Within r2SCAN+rVV10, SnGe2I6 [C2/m] is found to have an E_above_hull of 7 meV atom⁻¹, a cohesion energy of 2.63 eV/atom, a crystal density of 5.04 g/cc and a formation energy E<sub>f</sub> calculated with spin–orbit coupling (SOC) of -0.358 eV/atom.
Within DFT (r2SCAN), Mo1 Na1 O4 Rb1 [P2<sub>1</sub>/m] is found to have an E_above_hull of 57 meV atom⁻¹, a cohesion energy of 4.89 eV/atom and a crystal density of 3.35 g/cc.
monoclinic rubidium dihydrogen phosphate [P2<sub>1</sub>/m] was studied in DFT (r2SCAN), where its E_above_hull equals 12 meV atom⁻¹, its cohesion energy equals 4.47 eV/atom and its crystal density equals 2.89 g/cc. Experimentally, RbH2PO4 (tetragonal, I-42d) has a density of 2.8 g/cm³ (single crystal, 298 K).
Within r2SCAN+U, PbCd2Ni2O6 [C2/m] is found to have an E_above_hull of 76 meV atom⁻¹, a crystal density of 7.82 g/cc and a formation energy E<sub>f</sub> calculated with spin–orbit coupling (SOC) of -1.151 eV/atom.
Cl5 In2 Pr1 [Pnma] was studied in r2SCAN+rVV10 (remark: 4f levels left out), where its E_above_hull equals 12 meV atom⁻¹ and its crystal density equals 4.10 g/cc.
Within DFT (r2SCAN), Na3As-type lithium phosphide is found to have an E_above_hull of 0.0 meV atom⁻¹, a cohesion energy of 2.83 eV/atom and a crystal density of 1.47 g/cc. Experiment gives Li3P (P63/mmc) a density of 1.44 g/cm³ (hexagonal, calculated from X-ray cell).
ordered SrSe<sub>0.8</sub>S<sub>0.2</sub> [I4/mmm] was studied in r2SCAN+rVV10, where its E_above_hull equals 7 meV atom⁻¹, its cohesion energy equals 4.76 eV/atom and its crystal density equals 4.38 g/cc.
Within r2SCAN+U+rVV10, Br6 Mn1 Tl3 [P-1] is found to have an E_above_hull of 48 meV atom⁻¹, a crystal density of 6.07 g/cc and a formation energy E<sub>f</sub> calculated with spin–orbit coupling (SOC) of -0.896 eV/atom.
Within r2SCAN+rVV10, zirconium pentatelluride [Cm] is found to have an E_above_hull of 41 meV atom⁻¹, a cohesion energy of 3.62 eV/atom, a crystal density of 6.17 g/cc and a formation energy E<sub>f</sub> calculated with spin–orbit coupling (SOC) of -0.526 eV/atom. Experimentally, ZrTe5 (Cmcm) has a density of 6.079 g/cm³ (298 K, pycnometry).
Within DFT (r2SCAN), O5 Si1 Sn1 Sr1 [C2/c] is found to have an E_above_hull of 7 meV atom⁻¹, a cohesion energy of 5.73 eV/atom, a crystal density of 5.05 g/cc and a formation energy E<sub>f</sub> calculated with spin–orbit coupling (SOC) of -2.735 eV/atom.
Within r2SCAN+rVV10, C<sub>6</sub>H<sub>16</sub>Cl<sub>2</sub>N<sub>4</sub>O<sub>10</sub> [P2<sub>1</sub>/c] is found to have an E_above_hull of 547 meV atom⁻¹, a cohesion energy of 3.89 eV/atom and a crystal density of 1.87 g/cc.
Within r2SCAN+rVV10, Bi1 La1 Na2 Se4 [P2/m] is found to have an E_above_hull of 4 meV atom⁻¹, a cohesion energy of 3.91 eV/atom, a crystal density of 5.41 g/cc and a formation energy E<sub>f</sub> calculated with spin–orbit coupling (SOC) of -1.393 eV/atom.